r²SCAN run on YRhZn [#63] finished: λ at the reflectance dip = 480 nm, dip reflectance = 45 %
r²SCAN with the coupling to phonons run on Pd6Cd2H [#225] finished: Sommerfeld coefficient γ (r2SCAN, SOC-corrected where applicable) = 18.92 mJ/(mol K²)